{"formula": "KMnNiO6Sb", "sg": "P6322", "xc": "r2SCAN+U", "unit-cell volume [Å³]": 294.0, "number of formula units Z": 2, "volume per atom [Å³]": 14.70}